DFT results

CaHfTaIr2 in I-4m2
functional: r2SCAN
V/N: 21 Å3/atom

calcite-type GaBO3 in R-3c
functional: RPBE
computed minimum direct band gap: 3.55 eV

(001) La2Y3Pd2 surface in C2/m, Y termination above Pd
functional: r2SCAN
work function Φ: 3.0 eV

Ba3LaV3O12 in Cm
functional: r2SCAN
barium 5p occupation number per atom: 5.9
Ba 5p-band center vs. VBM (occupied states): -9.87 eV
lanthanum 5d occupation number per atom: 1.0
La 5d-band center vs. VBM (occupied states): -2.46 eV
lanthanum 4f occupation number per atom: 0.2
La 4f-band center vs. VBM (occupied states): -1.60 eV

CaPtAl5 in P4/mmm
functional: r2SCAN
ε_2 at 0.5 eV excluding the intraband (Drude) term: 26
ε_2 at 0.75 eV excluding the intraband (Drude) term: 27
ε_2 at 1 eV excluding the intraband (Drude) term: 23
ε_2 at 1.25 eV excluding the intraband (Drude) term: 21
ε_2 at 1.5 eV excluding the intraband (Drude) term: 28
ε_2 at 2 eV excluding the intraband (Drude) term: 27

α-gallium nitride, P_N–Sc_Ga complex
functional: HSE06
remark: shallow levels aren't counted
lowest stable net charge: 0 e

Ca2Ag3Zn2 in C2/m
functional: r2SCAN
R at λ = 450 nm: 62 %
R at λ = 550 nm: 68 %
R at λ = 633 nm: 73 %
R at λ = 650 nm: 74 %

NiPdGe in P4/nmm
functional: r2SCAN
relative increase in electrical resistivity with temperature at 300 K: 0.35 % per K
specific electrical resistance at 77 K: 2.1 uOhm cm
electrical resistivity ρ at 300 K of a 8 nm wire oriented along the most favourable of the three axes: 48 uOhm cm
300 K current-weighted mean free path of conduction electrons: 25 nm
Drude momentum relaxation time at 300 K: 35 fs
electronic thermal conductivity κ_e at 300 K estimated using the Wiedemann-Franz law: 63 W/(m K)

Na3LiZr2O6 in C2/m
functional: r2SCAN
b-axis electron effective mass: 1.0 m_0
effective mass of electrons at an angle of 12° to the normal of the (100) plane: 1.2 m_0
effective mass of electrons at an angle of 12° to the crystallographic c axis: 2.0 m_0

Sc5ZrIn6 in Immm
functional: r2SCAN
C11: 129 GPa
C12: 58.2 GPa
C13: 37.4 GPa
C22: 118 GPa
C23: 58.3 GPa
C33: 130 GPa

Zr3Pd2Cu in P4/mmm
functional: r2SCAN
R at λ = 450 nm: 29 %
R at λ = 550 nm: 60 %
R at λ = 633 nm: 67 %
R at λ = 650 nm: 68 %

film of Mg(0001) (P63/mmc) on MnTe(0001) (P63/mmc)
functional: r2SCAN+rVV10 with HSE06 band edges
remark: this method failed a lab check: a barrier's change between two metals on one substrate
n-type barrier height: 0.526 eV
p-type barrier height: 0.540 eV

Ni3IrZn4 in Pmmm
functional: r2SCAN
bulk elastic modulus: 185 GPa

CaMgLuWO6 in Cm, constrained to the CaMgScWO6 lattice
functional: r2SCAN
lowest zone-center optical phonon frequency (negative if imaginary): 120.4 cm-1

LiIrAl2 in Fm-3m
functional: r2SCAN
G-modulus: 68.3 GPa
elastic modulus (E): 177 GPa
ν: 0.30
density: 7.78 g/cc
B: 148 GPa
universal elastic anisotropy index: 2.3

Mo2Zn9Al3 in P-3m1
functional: r2SCAN
density of states at the Fermi level: 0.26 per eV per atom